| Compound | Space group | Functional | Remark | Total spin moment [μB/formula unit] |
|---|---|---|---|---|
| Ni₃Co₃Sb₂ | P4mm | GGA-PBEsol | another spin order may be lower | 1.18 |
| NbNiBa₂O₆ | R3m | r2SCAN+U | the magnetic order is undecided | 1.0 |